Compound & Symmetry & Method & Mean bond length at the Al site for 2-fold coordination [Å] & Mean bond length at the Ga site for 2-fold coordination [Å] \\
\hline
AlGaPBi & Cc & DFT-HSE06 & 2.393 & 2.402 \\